Calculated properties

Sr2NaAuO4 (space group P4/mmm, no. 123) | DFT-PBEsol | unit cell volume 116.4 Å³ | number of formula units Z 1
Ag2SnSe2Te (space group Cmc21) | DFT-r2SCAN | unit cell volume (24 atoms) 714.5 Å³
MoZn (space group I4/mmm, no. 139) | DFT-r2SCAN | volume of the unit cell (Z = 8) 237.4 Å³ | volume per atom 14.84 Å³
Sr3RuC4 (space group C2/m, no. 12) | DFT-r2SCAN | unit-cell volume (16 atoms) 298.2 Å³
monoclinic CuF2 (space group P21/c) | DFT-HSE06 | unit-cell volume 70.98 Å³ | number of atoms in the cell 6
BaAs2O6 (space group C2/c, no. 15) | DFT-r2SCAN | unit cell volume 513.0 Å³ | number of atoms in the cell 36
Cs2PbSe3 (space group C2/m) | MS2 | volume of the unit cell (24 atoms) 1015 Å³
MnPtCuGa (space group F-43m, no. 216) | DFT-r2SCAN | unit cell volume (16 atoms) 220.6 Å³
K2Si2O5 (space group Pccn) | DFT-r2SCAN | volume of the unit cell 1166 Å³ | number of formula units Z 8
ZrTiN2 (space group P-3m1, no. 164) | DFT-r2SCAN | unit cell volume 129.3 Å³ | number of formula units Z 3
Fe2CrO4 (space group Imma, no. 74) | DFT-r2SCAN | volume of the conventional unit cell (28 atoms) 292.4 Å³ | volume per atom 10.44 Å³
SnGeS3 (space group P21/c, no. 14) | B3LYP (remark: it relaxed far from the starting structure) | unit-cell volume 890.4 Å³ | number of formula units Z 4 | volume per atom 44.52 Å³
Au10ZnAg (space group C2/m, no. 12) | BEEF-vdW | conventional cell volume (24 atoms) 439.7 Å³ | volume per atom 18.32 Å³
Mg3ZnS4 (space group Pm-3m, no. 221) | PBE+D3(BJ) | volume of the unit cell 134.7 Å³ | number of formula units Z 1
YGa6AlN8 (space group P-42m, no. 111) | DFT-PBEsol | unit-cell volume (16 atoms) 191.4 Å³
Ti2Ni2AlP (space group R3m, no. 160) | revPBE+U | unit-cell volume (hexagonal axes) 260.9 Å³ | number of formula units Z 3
Sr2FeO4 (space group I4/mmm) | DFT-PBE | volume of the conventional unit cell (14 atoms) 186.1 Å³ | volume per atom 13.29 Å³
BaGa2Se4 (space group P1, no. 1) | DFT-HSE06 | cell volume 414.8 Å³ | number of atoms in the cell 14
CsKTlAsS3 (space group P1) | r²SCAN+rVV10 | unit cell volume 210.5 Å³ | number of atoms in the cell 7 | volume per atom 30.07 Å³
MgBe3O4 (space group P63mc, no. 186) | PET-OMAD-S (machine-learned potential) | cell volume V (Z = 2) 128.5 Å³
CrFeO3 (space group R-3) | PBE+U | unit cell volume (hexagonal axes, Z = 6) 310.8 Å³ | volume per atom 10.36 Å³
Sc5GaSb2 (space group I4/mcm, no. 140) | DFT-r2SCAN | volume of the unit cell 704.6 Å³ | number of formula units Z 4 | volume per atom 22.02 Å³
V2Pd (space group P4/nmm, no. 129) | DFT-r2SCAN | unit cell volume (Z = 2) 83.46 Å³ | volume per atom 13.91 Å³
Ni3B12S8 (space group R-3m, no. 166) | DFT-r2SCAN | unit-cell volume (hexagonal axes) 850.8 Å³ | number of atoms in the cell 69